Computed values

RhNiAs in P4/nmm, No. 129
functional: MACE-MPA-0 (machine-learned potential)
cell volume V (6 atoms): 80.24 Å³

BeAg₂SnTe₃S in P1, No. 1
functional: r2SCAN
cell volume V (Z = 1): 222.5 Å³

Ti₂NbCN₂ in I4/mmm, No. 139
functional: r2SCAN
cell volume V (Z = 2): 121.7 Å³

cubic Mg₂Ge
functional: rMS-RPBEl
cell volume V (Z = 4): 266.8 Å³

BiCo₆InN₂ in P4/mmm, No. 123
functional: PBEsol
cell volume V: 113.8 Å³
number of formula units Z: 1
volume per atom: 11.38 Å³

Co₂ZrSi₂ in I4/mmm, No. 139
functional: r2SCAN
cell volume V (10 atoms): 132.8 Å³
volume per atom: 13.28 Å³

MnFe₂PdCo₂ in P4mm, No. 99
functional: MACE-MPA-0 (machine-learned potential)
cell volume V (Z = 1): 76.19 Å³

In₃AlSbAs₃ in P3m1, No. 156
functional: PBE+D3
cell volume V: 234.2 Å³
number of formula units Z: 1
volume per atom: 29.27 Å³

MgAgSb in I-4c2
functional: r²SCAN+rVV10
cell volume V: 1061 Å³
number of formula units Z: 16

Zr₅Ni₂Au in P4̄m2, No. 115
functional: SevenNet-0 (machine-learned potential)
cell volume V (Z = 1): 149.8 Å³
volume per atom: 18.73 Å³

La₉Pd₄Pt₂ in P1, No. 1
functional: r2SCAN
cell volume V (Z = 1): 421.2 Å³
volume per atom: 28.08 Å³

K2ScSbS4 in P2/m
functional: PBEsol
cell volume V (8 atoms): 190.7 Å³
volume per atom: 23.84 Å³